* titanium bismuth telluride (TiBiTe₂) (P6̄m2): LDA formation energy -0.45 eV per atom
* Sc4Sn3 (I-43d): r2SCAN wavelength of the reflectance dip 740 nm, reflectivity at the dip wavelength 50 %